At the r2SCAN+rVV10 level, K6GaBi3 in P21/m shows a convex hull distance ΔE_hull of 0.0 meV/atom, a cohesive energy (E_coh) of 2.11 eV per atom, a crystal density of 4.08 g/cm³ and a formation energy per atom including spin-orbit coupling of -0.486 eV per atom.
According to r2SCAN+rVV10 with HSE06 band edges, WSe2 on MoSeTe (remark: this method failed a lab check: barrier for holes) has a valence band offset of MoSeTe with respect to WSe2 of 0.212 eV.
At the r²SCAN level, Zn2ScY6 in C2/m shows an electric field gradient V_zz at Sc of -1.35 ×10²¹ V/m², an EFG asymmetry parameter η at the Sc site of 0.58, a Sc quadrupolar coupling constant C_Q (absolute value) of 7.19 MHz, a highest pure quadrupole resonance frequency of scandium of 1.49 MHz, an electric field gradient V_zz at Zn of -0.77 ×10²¹ V/m² and an EFG asymmetry parameter η at the Zn site of 1.
At the r²SCAN level, kyanite-type Al2GeO5 shows an average on-site force constant of Al of 330 N/m, an average on-site force constant of Ge of 602 N/m and an average on-site force constant of O of 308 N/m.
At the r²SCAN level, Pt3Co in Pmm2 shows a modulus of the Co atomic spin moment with SO coupling of 2.30 μ_B, a modulus of the Pt atomic spin moment with SO coupling of 0.31 μ_B and a total spin moment M_spin with spin–orbit coupling (SOC) of 3.13 μB per formula unit.
According to r²SCAN, Sn3AgPt4La2 in P-4m2 has a Bader partial charge averaged over La sites of 1.69 e, a Bader partial charge averaged over Pt sites of -1.20 e, a Bader partial charge averaged over Ag sites of -0.09 e and a Bader partial charge averaged over Sn sites of 0.50 e.
According to r2SCAN+rVV10 with HSE06 band edges, Xe(100) deposited on Cu2CdGeTe4(001) has a valence band offset of Xe with respect to Cu2CdGeTe4 of -3.36 eV and a conduction band offset of Xe with respect to Cu2CdGeTe4 of 3.09 eV.
At the r2SCAN + SOC level, positive charge carriers (holes) in Rh2TeO6 in P4_2/mnm (remark: The undoped crystal's own electrons and holes change the coefficient by 10 μV/K or more up to 10²⁰ per cm³ at 300 K, up to 10²¹ at 600 K and up to 10²¹ at 900 K, and the second set's often at heavier doping and lower temperature too. Those values, of which some even have their sign reversed, hang on the gap, and on giving electrons and holes the same relaxation time. r2SCAN usually makes a gap too narrow. HSE06 gives these bands a gap of 1.50 eV) shows a Seebeck coefficient (1e+18 cm⁻³ doping, 300 K) of -190 uV/K, a Seebeck coefficient (1e+19 cm⁻³ doping, 300 K) of -153 uV/K, a Seebeck coefficient (1e+20 cm⁻³ doping, 300 K) of 167 uV/K and a Seebeck coefficient (1e+21 cm⁻³ doping, 300 K) of 146 uV/K.
At the HSE level, VNbSe4 in P-6m2 shows a calculated VBM–CBM gap of 0.00 eV.
According to HSE06 + SOC, positive charge carriers (holes) in AlSiSe in R-3m has a Seebeck coefficient (1e+18 cm⁻³ doping, 600 K) of 567 uV/K, a Seebeck coefficient (1e+19 cm⁻³ doping, 600 K) of 370 uV/K, a Seebeck coefficient (1e+20 cm⁻³ doping, 600 K) of 186 uV/K and a Seebeck coefficient (1e+21 cm⁻³ doping, 600 K) of 69 uV/K.
According to GGA-PBEsol, SrTiSb in I4/mmm has a formation enthalpy of -0.59 eV per atom.
At the r²SCAN level, CoSmC2 in Amm2 shows a median phonon energy weighted by contribution to the resistivity at 77 K of 16 meV.
At the r²SCAN level, the (0001) surface plane of akimotoite (magnesium metasilicate) in R-3 shows a surface ionization potential of 5.20 eV.
At the r²SCAN level, TaSc3O7 in Cmcm shows a hole mass along the a-axis of 1.1 m₀, a m_h* (∥ c) of 2.1 m₀ and a hole effective mass along [010] of 2.8 m₀.
At the r2SCAN+U+rVV10 level, Mn2IBrCl2 in R3m shows a formation enthalpy of -1.31 eV per atom.
According to mBEEF, Ni2Pd2PtFe3 in Cm has a DOS near E_F (about ±0.4 eV) of 0.642 states/eV per atom, a spin polarization near E_F of -57.83 % and a maximum spin magnetic moment on a single atom of 3.265 μ_B.
According to r2SCAN + SOC, BeGeAsP in I2_12_12_1 (remark: The undoped crystal's own electrons and holes change the coefficient by 10 μV/K or more up to 10¹⁸ per cm³ at 900 K, and the second set's often at heavier doping and lower temperature too. Those values hang on the gap, and on giving electrons and holes the same relaxation time. r2SCAN usually makes a gap too narrow. HSE06 gives these bands a gap of 1.32 eV) has an undoped electrical conductivity over relaxation time along the a axis at 600 K of 0.00071 ×10¹⁸ per Ω m s, an undoped electrical conductivity over relaxation time along the a axis at 900 K of 0.029 ×10¹⁸ per Ω m s, an undoped conductivity σ along lattice vector b divided by scattering time τ at 600 K of 0.00070 ×10¹⁸ per Ω m s, an undoped conductivity σ along lattice vector b divided by scattering time τ at 900 K of 0.028 ×10¹⁸ per Ω m s, a σ_cc/τ at zero doping and T = 600 K of 0.00047 ×10¹⁸ per Ω m s and a σ_cc/τ at zero doping and T = 900 K of 0.020 ×10¹⁸ per Ω m s.
According to r²SCAN, Ru12Sc2Si7 in P-6 has an imaginary dielectric function ε_2 (interband only) at 3 eV of 17 and an imaginary dielectric function ε_2 (interband only) at 5 eV of 9.5.
At the r2SCAN+rVV10 level, Bi4Sn2Sr3 in C2/c shows a volume of 36.0 Å^3/atom.
According to r2SCAN+rVV10, a neutral Se-site vacancy in Al2Zn3Se6 in C2 (under selenium-rich conditions) has a formation energy of 3.44 eV.
According to r2SCAN+U, CoLa2Ba2Te2O12 in R-3 has a mean vibrational wavenumber of the Ba sublattice of 100 cm^-1, a mean vibrational wavenumber of the La sublattice of 131 cm^-1, a mean vibrational wavenumber of the Co sublattice of 201 cm^-1, a mean vibrational wavenumber of the Te sublattice of 259 cm^-1 and a mean vibrational wavenumber of the O sublattice of 411 cm^-1.
At the r2SCAN+rVV10 level, amorphous HfBaOx (Hf:Ba = 61:39) (remark: a learned potential made the glass; this method failed its lab check; its conductivities tend to be low) shows an Allen-Feldman thermal conductivity at 300 K of 0.574 W m⁻¹ K⁻¹ and a thermal diffusivity at 300 K of 0.279 mm²/s.
According to r2SCAN+rVV10 shifted to the HSE06 gap, potassium trihydrogen selenite in Pbcn has an E_onset (direct absorption, α = 1/μm) of 6.13 eV, a calculated energy difference ΔE (absorption onset minus band gap) of 0.05 eV, an E_onset (direct absorption, α = 10/μm) of 6.30 eV, a direct-transition absorption coefficient α(589 nm) of 0.00 per μm and an ideal solar cell efficiency η (thickness L = 0.5 μm, direct absorption) of 0.0 %.
According to the study of a defect (r2SCAN+rVV10, against HSE06's band edges), H at an interstitial site in BiBa3LiTe2 in Cmce has a formation energy of the defect with the Fermi level at mid-gap, under growth conditions that favour it of 0.84 eV.
According to HSE, Fe4NiZnO8 in R3m has a magnitude of the largest Fe magnetic moment within atomic spheres of 4.06 μ_B, a magnitude of the largest Ni magnetic moment within atomic spheres of 1.64 μ_B and a magnitude of the largest O magnetic moment within atomic spheres of 0.30 μ_B.
According to r²SCAN, Nb2VB2 in P4/mbm has a shear modulus μ of 192 GPa, an elastic modulus (E) of 460 GPa, a Poisson's coefficient ν of 0.20, a crystal density of 7.30 g/cm³, an inverse volume compressibility of 257 GPa and a Ranganathan–Ostoja-Starzewski anisotropy index of 0.05.
At the GGA-PBEsol level, Bi2AlGa in Pmm2 shows a formation enthalpy of 0.09 eV per atom.
At the r2SCAN+rVV10 level, RbAgInBr6 in C2 shows a convex hull distance ΔE_hull of 62 meV/atom, a cohesive energy (E_coh) of 2.69 eV per atom and a crystal density of 4.19 g/cm³.
According to r²SCAN, Ca2Au3Zn in Pmm2 has an imaginary dielectric function ε_2 (interband only) at 0.5 eV of 47, an imaginary dielectric function ε_2 (interband only) at 0.75 eV of 25, an imaginary dielectric function ε_2 (interband only) at 1 eV of 12, an imaginary dielectric function ε_2 (interband only) at 1.25 eV of 10, an imaginary dielectric function ε_2 (interband only) at 1.5 eV of 12 and an imaginary dielectric function ε_2 (interband only) at 2 eV of 9.7.
According to MACE-MPA-0 (machine-learned potential), TlNi6Ta in P4/mmm has a volume of 13.0 Å^3/atom.
At the PBEsol, with the gap widened to HSE06's level, AlIn3Li4Si4 in P-43m (carriers: holes) shows an optical dielectric constant ε_∞ with the gap opened to match HSE06 of 18.1 and an ε_static (E_g widened to the HSE06 value) of 23.1.
According to r2SCAN+rVV10, Ba2PdAu3Sb4 in P-4m2 has a density of states at the Fermi energy of 0.40 per eV per atom.